Computed values

r²SCAN gives Pd14AgGe in Amm2 an electrons per atom (filled shells, Pd 4d) of 9.3, a band centre from the Fermi level (filled shells, Pd 4d) of -2.49 eV, an electrons per atom (filled shells, Ag 4d) of 9.8, a band centre from the Fermi level (filled shells, Ag 4d) of -4.59 eV, an electrons per atom (filled shells, Ge 4s) of 1.5 and a band centre from the Fermi level (filled shells, Ge 4s) of -8.92 eV.
r²SCAN predicts that SrAg5Bi3 in P1 has a volume of 26 Å³/atom.
r²SCAN predicts that a (01-12)-oriented surface of BaSiF6 in R-3m (terminated by a half layer of F over 2 F and BaSi) has a filled surface states above valence top of 0.55 eV, an empty surface states below conduction bottom of 1.02 eV and a tensile surface stress averaged over directions of 0.9 N/m.
r²SCAN predicts that ordered PbZr0.25Ti0.75O3 in I4mm has a thermal expansion at 300 K (a) of 14.3 ppm/K, a thermal expansion at 300 K (b) of 14.3 ppm/K and a thermal expansion at 300 K (c) of -20.0 ppm/K.
r²SCAN predicts that half-Heusler ZrRhBi (at 600 K) has a frequency below which heat is carried in 100 nm grains (50%) of 65 cm-1 and a frequency below which heat is carried in 100 nm grains (90%) of 114 cm-1.
r²SCAN predicts that Bi2ScInO6 in R3 has an elastic constant (C15) of 3.3 GPa.
r²SCAN gives ordered Sr0.25Ca0.75Al2 in R3m a bulk modulus of 58 GPa.
HSE06 + SOC predicts that holes in arsenopyrite-type RuSbS has a Seebeck coefficient at 300 K (doping 1e+18 per cm³) of 502 μV/K, a Seebeck coefficient at 300 K (doping 1e+19 per cm³) of 309 μV/K, a Seebeck coefficient at 300 K (doping 1e+20 per cm³) of 156 μV/K and a Seebeck coefficient at 300 K (doping 1e+21 per cm³) of 72 μV/K.
r2SCAN with HSE06 band edges gives As vacancy in ZnGa2SiAs4 in I-42m a unpaired electrons (charge +1) of 0.00, a unpaired electrons (charge 0) of 1, a unpaired electrons (charge -1) of 0.00, a unpaired electrons (charge -2) of 1 and a unpaired electrons (charge -3) of 0.00.
r2SCAN+rVV10 gives AgUBr6 in C2 a bulk modulus of 17 GPa.
HSE gives KSbSe2 in P-1 an energy of formation of -0.8 eV/atom.
r²SCAN predicts that Ba2In2Sn2P in C2/m has a nearest neighbours (In–P) of 2.61 Å, a nearest neighbours (Sn–Sn) of 2.98 Å and a nearest neighbours (Ba–P) of 3.13 Å.
r2SCAN shifted to the HSE06 gap gives ordered PbZr0.5Ti0.5O3 in Cm an onset of direct absorption at 1 per μm of 3.93 eV, a computed onset above band gap of 0.04 eV, an onset of direct absorption at 10 per μm of 4.61 eV, a direct absorption at 589 nm of 0.00 per μm and an efficiency of an ideal solar cell 0.5 μm thick by direct absorption of 0.1 %.
r²SCAN gives CrCo2Ru in P4/mmm a site moments (Cr) of -2.80 μB, a site moments (Co) of 1.80 μB and a site moments (Ru) of 1.16 μB.
r²SCAN gives Ba2SrF8 in C2/m a rms displacement at 298 K (F, a) of 0.138 Å, a rms displacement at 298 K (F, b) of 0.125 Å and a rms displacement at 298 K (F, c) of 0.128 Å.
GGA-PBEsol predicts that AlBP2 in R3m (+2% uniaxial strain along [0001], other dimensions held) has a lowest optical phonon at the zone centre (negative if imaginary) of 136.1 cm⁻¹.